## ScMgCCl in P6_3mc, No. 186
diffusion Monte Carlo on cohesion (with LDA's fixed nodes) results
cohesive energy by diffusion Monte Carlo: 4.67 eV per atom